Computed values

formula; symmetry; theory; result
CrAt3; P6_3/mcm; r²SCAN+rVV10; volume of the conventional unit cell (8 atoms) 303.9 Å³
MgNb2O5; Cmcm; HSE06; "unit cell volume 449.6 Å³; number of atoms in the cell 32"
PuRuB4; Pbam; r2SCAN; "unit cell volume (24 atoms) 246.2 Å³; volume per atom 10.26 Å³"
Sc3Se2S2; C2/m; r²SCAN+rVV10; "unit-cell volume 299.9 Å³; number of formula units Z 2; volume per atom 21.42 Å³"
BaSn5; P6/mmm; PBE; "conventional cell volume 184.8 Å³; number of atoms in the cell 6; volume per atom 30.80 Å³"
tetragonal Pt2Si; -; PBE; cell volume V (6 atoms) 95.75 Å³
magnetite (Fe3O4); -; PBEsol; unit-cell volume (56 atoms) 564.9 Å³
face-centered cubic Ar; -; PET-OMat-S+D3(BJ) (machine-learned potential); "unit cell volume 156.6 Å³; number of atoms in the cell 4"
Pt2ZnSn4; R-3m; PET-OMAD-S (machine-learned potential); "volume of the unit cell (hexagonal axes, 21 atoms) 449.4 Å³; volume per atom 21.40 Å³"
W2Mo2Co; Cm; PET-OMat-S (machine-learned potential); "unit-cell volume 150.9 Å³; number of atoms in the cell 10; volume per atom 15.09 Å³"
NiCuAs2; P-3m1; r2SCAN; "volume of the unit cell (Z = 1) 60.16 Å³; volume per atom 15.04 Å³"
InAlSe3; Cc; PBEsol; "unit cell volume 530.4 Å³; number of formula units Z 4"
Ti2TaB6; P6/mmm; PBE; "volume of the unit cell 78.93 Å³; number of atoms in the cell 9"
La2NiPdO6; P2_1/c; r²SCAN+U; volume of the unit cell (20 atoms) 246.2 Å³
Fe2Al; Cmcm; r2SCAN; "cell volume V 149.2 Å³; number of formula units Z 4"
CoZnGe; P4_2/mmc; r2SCAN; "unit cell volume 85.98 Å³; number of atoms in the cell 6"
Sn3ZrS4Se4; P-3m1; r²SCAN+D3(BJ); "cell volume (12 atoms) 294.5 Å³; volume per atom 24.54 Å³"
B3P2As; Imm2; PET-OMat-S+D3(BJ) (machine-learned potential); volume of the unit cell (Z = 2) 145.1 Å³
Cd5ZnS2Te4; P3m1; r2SCAN; "unit cell volume 367.7 Å³; number of atoms in the cell 12; volume per atom 30.64 Å³"
SnSiGe2; Amm2; WC; "unit cell volume 404.6 Å³; number of atoms in the cell 16; volume per atom 25.29 Å³"
AgGaSe2; P-4m2; HSE06; "volume of the unit cell 100.3 Å³; number of formula units Z 1; volume per atom 25.08 Å³"
CmSI; Pmmn; r²SCAN+rVV10; volume of the conventional unit cell (6 atoms) 214.2 Å³
CaHgO2; R-3m; PET-OMAD-S (machine-learned potential); "volume of the unit cell (hexagonal axes) 203.6 Å³; number of atoms in the cell 12"
Ti2TaWAl8; Pm; r2SCAN; unit cell volume (Z = 1) 186.5 Å³